Computed values

| Crystal | Symmetry | Theory | ρλ along the worst axis [×10⁻¹⁶ Ω m²] |
|---|---|---|---|
| intermetallic Y2MgPt4Ga3 | No. 115 | r²SCAN | 22.3 |